formula & space group & case & functional & result \\
\hline
AlGa$_3$Hf$_2$ & Cmmm & - & DFT (r2SCAN) & E$_{hull}$ 26 meV/atom; atomisation energy per atom 4.62 eV per atom; N(E$_F$) 0.29 per eV per atom; unrenormalised electronic heat capacity coefficient 4.08 mJ/(mol K²); crystallographic density D$_x$ 9.54 g/cm³; SOC-corrected formation energy -0.485 eV per atom \\
Cu$_4$NiSc$_5$ & P4/mmm & - & DFT (r2SCAN) & E$_{hull}$ 2 meV/atom; atomisation energy per atom 4.34 eV per atom; N(E$_F$) 0.62 per eV per atom; unrenormalised electronic heat capacity coefficient 14.7 mJ/(mol K²); crystallographic density D$_x$ 5.35 g/cm³ \\
In$_3$TaHf$_4$ & I4/mmm & - & DFT (r2SCAN) & E$_{hull}$ 28 meV/atom; atomisation energy per atom 5.26 eV per atom; N(E$_F$) 0.87 per eV per atom; unrenormalised electronic heat capacity coefficient 16.40 mJ/(mol K²); crystallographic density D$_x$ 12.25 g/cm³; SOC-corrected formation energy -0.187 eV per atom \\
Sn$_2$AlBa$_3$O$_9$ & P$\bar{3}$m1 & - & DFT (r2SCAN) & E$_{hull}$ 85 meV/atom; atomisation energy per atom 5.33 eV per atom; N(E$_F$) 0.40 per eV per atom; unrenormalised electronic heat capacity coefficient 14.1 mJ/(mol K²); crystallographic density D$_x$ 6.77 g/cm³; SOC-corrected formation energy -2.539 eV per atom \\
TiZrBa$_2$N$_4$ & P4mm & - & DFT (r2SCAN) & C$_v$(50 K) 38.4 J/(mol K); C$_v$(100 K) 80.8 J/(mol K); C$_v$(200 K) 134.4 J/(mol K); C$_v$(298 K) 160.8 J/(mol K); C$_v$(600 K) 188.0 J/(mol K); C$_v$(1000 K) 195.2 J/(mol K) \\
GaMg$_3$N & Pm$\bar{3}$m & - & DFT (PBEsol) & min. optical phonon freq. at Γ (imag. as negative) 158.4 cm^-1; mean linear expansion coefficient α at 300 K 14.20 ppm/K; Grüneisen γ(300 K) 1.416; molar heat capacity at constant pressure and 300 K 111.40 J/(mol K); S_298.15 128.40 J/(mol K) \\
Pb$_5$Rh$_4$ & Fmmm & - & DFT (r2SCAN) & E$_{hull}$ 10 meV/atom; atomisation energy per atom 4.12 eV per atom; N(E$_F$) 0.38 per eV per atom; unrenormalised electronic heat capacity coefficient 8.01 mJ/(mol K²); crystallographic density D$_x$ 12.6 g/cm³; SOC-corrected formation energy -0.104 eV per atom \\
Ga$_6$HfMg & P4/mmm & - & DFT (r2SCAN) & E$_{hull}$ 74 meV/atom; atomisation energy per atom 3.33 eV per atom; N(E$_F$) 0.35 per eV per atom; unrenormalised electronic heat capacity coefficient 6.64 mJ/(mol K²); crystallographic density D$_x$ 7.58 g/cm³; SOC-corrected formation energy -0.191 eV per atom \\
Pt$_3$Mo & Pm$\bar{3}$m & - & PBEsol+DMFT & Sommerfeld parameter γ 23.428 mJ/(mol K²) \\
Pd$_2$ScLu & Immm & - & PBEsol+DMFT & Sommerfeld parameter γ 5.432 mJ/(mol K²) \\
CaV$_2$P$_3$O$_{12}$ & C2 & - & r2SCAN+U & C$_v$(50 K) 41 J/(mol K); C$_v$(100 K) 115 J/(mol K); C$_v$(200 K) 227 J/(mol K); C$_v$(298 K) 295 J/(mol K); C$_v$(600 K) 389 J/(mol K); C$_v$(1000 K) 425 J/(mol K) \\
NbGeO$_4$ & Cmmm & +1% biaxial strain in the (001) plane & PBEsol+DMFT & Sommerfeld parameter γ 4.776 mJ/(mol K²) \\
InPt$_2$TiCa & I$\bar{4}$m2 & - & PBEsol+DMFT & Sommerfeld parameter γ 15.020 mJ/(mol K²) \\
Sc6Pd5Ge & P2/m & - & DFT (r2SCAN) & E$_{hull}$ 28 meV/atom; atomisation energy per atom 4.93 eV per atom; N(E$_F$) 0.56 per eV per atom; unrenormalised electronic heat capacity coefficient 16.0 mJ/(mol K²); crystallographic density D$_x$ 6.71 g/cm³ \\
CuFeSb & R3m & - & DFT (r2SCAN) & E$_{hull}$ 97 meV/atom; atomisation energy per atom 3.60 eV per atom; N(E$_F$) 0.52 per eV per atom; unrenormalised electronic heat capacity coefficient 3.69 mJ/(mol K²); crystallographic density D$_x$ 8.01 g/cm³; SOC-corrected formation energy 0.100 eV per atom \\
C18H12AuS12 & P-1 & - & r2SCAN+rVV10 & E$_{hull}$ 200 meV/atom; atomisation energy per atom 4.72 eV per atom; N(E$_F$) 0.15 per eV per atom; unrenormalised electronic heat capacity coefficient 14.6 mJ/(mol K²); crystallographic density D$_x$ 2.48 g/cm³; SOC-corrected formation energy 0.105 eV per atom \\